Simulation summary

* Pd8Ag2CAs (P4/mmm): DFT-r2SCAN unit-cell volume (12 atoms) 182.3 Å³, volume per atom 15.19 Å³
* W3TeSe8 (R-3m, no. 166): rVV10 unit cell volume (hexagonal axes) 865.0 Å³, number of formula units Z 3, volume per atom 24.03 Å³
* Zn2HfSnN4 (Pc, no. 7): DFT-r2SCAN cell volume (16 atoms) 215.2 Å³
* Na5CaSiP (P-6m2, no. 187): DFT-r2SCAN unit cell volume 203.4 Å³, number of atoms in the cell 8
* HfTiCoNi (F-43m): DFT-r2SCAN unit cell volume (16 atoms) 234.9 Å³, volume per atom 14.68 Å³
* YPd2Sn (P21/m, no. 11): DFT-r2SCAN volume of the unit cell (8 atoms) 156.4 Å³, volume per atom 19.55 Å³
* Ca2IrGaN (P4/mmm): DFT (LDA) unit-cell volume 89.43 Å³, number of atoms in the cell 5, volume per atom 17.89 Å³
* VNbC2 (P-6m2, no. 187): DFT-PBEsol cell volume V (8 atoms) 80.77 Å³
* Ca2CrN2 (C2/m, no. 12): DFT-PBEsol cell volume V 301.4 Å³, number of atoms in the cell 20, volume per atom 15.07 Å³
* Cs2RuCl6 (Fm-3m, no. 225): r2SCAN+rVV10 unit cell volume 1036 Å³, number of atoms in the cell 36
* K2S (Fm-3m): WC conventional cell volume 393.1 Å³, number of formula units Z 4, volume per atom 32.75 Å³
* CrNi3 (Pmmm, no. 47): DFT-PBEsol volume of the unit cell 41.86 Å³, number of atoms in the cell 4
* Ni12Ga3Ge (P4/mmm, no. 123): DFT-r2SCAN unit cell volume 177.1 Å³, number of atoms in the cell 16
* CrSn2 (Fddd): DFT-PBEsol volume of the conventional unit cell 891.6 Å³, number of formula units Z 16
* Ga2Al3As3Sb2 (I-4m2, no. 119): DFT-HSE06 unit-cell volume 507.9 Å³, number of formula units Z 2, volume per atom 25.40 Å³
* MgZn3S3Se (R3m, no. 160): DFT-PBEsol conventional cell volume (hexagonal axes) 499.0 Å³, number of formula units Z 3